Computed values

DFT-r2SCAN predicts that ZrCr2 (Cmcm) has a slope of ln(magnetic moment) vs. ln(volume) of 1.96 and a modulus of hydrostatic compression of 83.6 GPa. When ZrCr2 (C15, Fd-3m) is measured, the bulk modulus is 162 GPa.

DFT-r2SCAN gives Fe3 Ru1 Ta4 (P4/mmm) a slope of ln(magnetic moment) vs. ln(volume) of 2.27 and a modulus of hydrostatic compression of 225 GPa.